{"formula": "MoNiGe", "sg": "Pnma", "xc": "r2SCAN meta-GGA", "energy above hull [meV/atom]": 43, "cohesive energy [eV/atom]": 4.90, "states at Fermi level [per eV per atom]": 0.47, "unenhanced Sommerfeld coefficient [mJ/(mol K²)]": 3.30, "density [g/cm³]": 9.39}
{"formula": "SrCaPt2Sn4", "sg": "Amm2", "xc": "r2SCAN meta-GGA", "energy above hull [meV/atom]": 24, "cohesive energy [eV/atom]": 4.30, "states at Fermi level [per eV per atom]": 0.29, "unenhanced Sommerfeld coefficient [mJ/(mol K²)]": 5.52, "density [g/cm³]": 8.54, "formation energy with spin-orbit coupling [eV/atom]": -0.752}
{"formula": "VIr", "sg": "Cmmm", "xc": "r2SCAN meta-GGA", "energy above hull [meV/atom]": 27, "cohesive energy [eV/atom]": 6.48, "states at Fermi level [per eV per atom]": 0.55, "unenhanced Sommerfeld coefficient [mJ/(mol K²)]": 2.60, "density [g/cm³]": 14.73, "formation energy with spin-orbit coupling [eV/atom]": -0.577}
{"formula": "Ce2CrIrP2O2", "sg": "P-4m2", "xc": "r2SCAN meta-GGA", "energy above hull [meV/atom]": 0.0, "cohesive energy [eV/atom]": 6.04, "states at Fermi level [per eV per atom]": 0.69, "unenhanced Sommerfeld coefficient [mJ/(mol K²)]": 12.88, "density [g/cm³]": 7.92, "formation energy with spin-orbit coupling [eV/atom]": -2.164}